{"compound": "Ta3W", "space_group": "Pm-3n", "method": "DFT-r2SCAN", "remark": "metallic, and in good metals electrons carry most of the heat", "bulk-to-shear modulus ratio": 7.03, "longitudinal sound velocity [km s⁻¹]": 3.99, "transverse sound velocity [km s⁻¹]": 1.38, "average speed of sound [km s⁻¹]": 1.57, "Debye temperature θ_D [K]": 179, "glass limit of κ_lat [W/m-K]": 0.55}
{"compound": "tetragonal ScVP", "space_group": "P4/nmm", "method": "DFT-r2SCAN", "remark": "metallic, and in good metals electrons carry most of the heat", "bulk-to-shear modulus ratio": 1.78, "longitudinal sound velocity [km s⁻¹]": 7.51, "transverse sound velocity [km s⁻¹]": 4.26, "average speed of sound [km s⁻¹]": 4.73, "Debye temperature θ_D [K]": 568, "glass limit of κ_lat [W/m-K]": 1.4}
{"compound": "MnScInSe3", "space_group": "Cmcm", "method": "r²SCAN+rVV10", "bulk-to-shear modulus ratio": 1.71, "longitudinal sound velocity [km s⁻¹]": 3.33, "transverse sound velocity [km s⁻¹]": 1.91, "average speed of sound [km s⁻¹]": 2.12, "Debye temperature θ_D [K]": 218, "glass limit of κ_lat [W/m-K]": 0.48}
{"compound": "monoclinic Ag2HgSiTe3Se", "space_group": "Cm", "method": "r²SCAN+rVV10", "bulk-to-shear modulus ratio": 3.37, "longitudinal sound velocity [km s⁻¹]": 2.89, "transverse sound velocity [km s⁻¹]": 1.33, "average speed of sound [km s⁻¹]": 1.50, "Debye temperature θ_D [K]": 145, "glass limit of κ_lat [W/m-K]": 0.32}
{"compound": "EuCu4Al8", "space_group": "I4/mmm", "method": "DFT-r2SCAN", "remark": "metallic, and in good metals electrons carry most of the heat", "bulk-to-shear modulus ratio": 1.43, "longitudinal sound velocity [km s⁻¹]": 6.29, "transverse sound velocity [km s⁻¹]": 3.78, "average speed of sound [km s⁻¹]": 4.19, "Debye temperature θ_D [K]": 503, "glass limit of κ_lat [W/m-K]": 1.3}
{"compound": "MgZrIr2", "space_group": "Fm-3m", "method": "DFT-r2SCAN", "remark": "metallic, and in good metals electrons carry most of the heat", "bulk-to-shear modulus ratio": 2.05, "longitudinal sound velocity [km s⁻¹]": 5.01, "transverse sound velocity [km s⁻¹]": 2.72, "average speed of sound [km s⁻¹]": 3.03, "Debye temperature θ_D [K]": 357, "glass limit of κ_lat [W/m-K]": 0.91}
{"compound": "tetragonal CuInGeSe4", "space_group": "I-4", "method": "r²SCAN+rVV10", "bulk-to-shear modulus ratio": 1.98, "longitudinal sound velocity [km s⁻¹]": 3.55, "transverse sound velocity [km s⁻¹]": 1.95, "average speed of sound [km s⁻¹]": 2.17, "Debye temperature θ_D [K]": 221, "glass limit of κ_lat [W/m-K]": 0.48}
{"compound": "orthorhombic Cs2LiAsO4", "space_group": "Cmc2_1", "method": "DFT-r2SCAN", "bulk-to-shear modulus ratio": 2.54, "longitudinal sound velocity [km s⁻¹]": 3.36, "transverse sound velocity [km s⁻¹]": 1.71, "average speed of sound [km s⁻¹]": 1.91, "Debye temperature θ_D [K]": 214, "glass limit of κ_lat [W/m-K]": 0.53}